Computed values

r2SCAN and r2SCAN+rVV10 run on Al1 Cd1 Cl4 (#2) finished: optical permittivity ε_opt = 3.03, ε_ionic = 2.50, index of refraction (n) = 1.74, birefringence Δn = 0.048, optical reflectivity at photon energies below E_g = 0.073, high-frequency polarizability α_∞ = 15.4 Å³ per formula unit
HSE06+D3(BJ) run on Br2 O2 Sm1 Y1 (#74) finished: maximum site-projected spin moment = 4.905 μB
r2SCAN+rVV10 run on Ba1 Bi2 O4 (#12), at 300 K finished: ω at 50% κ_ph accumulation = 41 cm⁻¹, ω at 90% κ_ph accumulation = 345 cm⁻¹
r2SCAN+rVV10 run on Sr3AlP3 (Cmce) finished: d_NN(Al–P) = 2.39 Å, d_NN(Sr–P) = 3.04 Å